Task: estimate the DFT-r2SCAN result for RbCuPu$_{2}$S$_{4}$ (Cmcm, #63).
Answer: unit cell volume (Z = 4) 787.2 Å³

Q: What does DFT-HSE06 give for Sn$_{5}$S$_{2}$Se$_{2}$Te (R3m, #160)?
A: The cell volume V (hexagonal axes) is 821.0 Å³ and the number of formula units Z is 3.

Task: estimate the OFR2 result for Co7Pt (Fm-3m).
Answer: conventional cell volume (32 atoms) 355.6 Å³

Q: What does r2SCAN+U give for BiMnO(AsO$_{4}$) (P$\bar{1}$, #2)?
A: The unit cell volume is 222.6 Å³ and the number of atoms in the cell is 16.

Q: What does DFT-PBE give for Sc$_{2}$VRhSi$_{3}$ (Pnma, #62)?
A: The conventional cell volume is 446.9 Å³ and the number of formula units Z is 4.

Task: estimate the GFN1-xTB (tight binding) result for WPd$_{7}$ (I4/mmm, #139).
Answer: unit-cell volume (16 atoms) 252.1 Å³

Task: estimate the DFT-PBEsol result for ordered TiRhAs$_{0.75}$P$_{0.25}$ (P$\bar{4}$3m, #215).
Answer: unit-cell volume (12 atoms) 194.5 Å³

Task: estimate the DFT-PBEsol result for AlB$_{6}$N$_{4}$As$_{3}$ (Cm, #8).
Answer: unit cell volume (Z = 2) 262.5 Å³

Q: What does DFT-HSE06 give for Sm$_{4}$Ni$_{3}$WO$_{12}$ (P$\bar{1}$, #2)?
A: The unit-cell volume is 237.8 Å³ and the number of formula units Z is 1.

Task: estimate the DFT-PBEsol result for Nb$_{2}$Se$_{5}$ (Fdd2, #43) (remark: doubtful).
Answer: cell volume V (Z = 8) 1629 Å³ and volume per atom 29.08 Å³

Q: What does DFT-HSE06 give for HfPd$_{3}$ (Pm$\bar{3}$m, #221)?
A: The volume of the unit cell is 63.14 Å³ and the number of atoms in the cell is 4.

Task: estimate the DFT-r2SCAN result for Rb$_{2}$PoCl$_{6}$ (I4/m, #87).
Answer: volume of the unit cell 569.8 Å³ and number of formula units Z 2

Q: What does DFT-HSE06 give for Pb$_{3}$HgSe$_{2}$Te$_{2}$ (Amm2, #38)?
A: The unit cell volume is 515.9 Å³ and the number of formula units Z is 2.

Task: estimate the DFT-r2SCAN result for Ca$_{2}$Mg$_{3}$Ga$_{2}$ (C2/m, #12).
Answer: unit cell volume 345.0 Å³ and number of atoms in the cell 14

Q: What does PBE0 give for PbHg$_{2}$ZnTe$_{4}$ (Pmm2, #25)?
A: The unit-cell volume (Z = 1) is 290.5 Å³.

Q: What does r2SCAN+rVV10 give for HfZr$_{2}$S$_{6}$ (P$\bar{3}$1m, #162)?
A: The conventional cell volume (9 atoms) is 203.9 Å³.